First-principles data

compound  symmetry  theory  calculated band gap by HISS [eV]  calculated excess of the least direct gap over the band gap by HISS [eV]  measured
LiZnP  F-43m  HISS  2.15  0.89  band gap 2.04 eV (half-Heusler)
AcHfF7  P21/m  HISS  10.66  0.11  -
defect chalcopyrite CdAl2S4  I-4  HISS  4.59  0.05  band gap 4.2 eV (tetragonal, approximate)
NaTl2F3  I4/mmm  HISS  4.10  0.18  -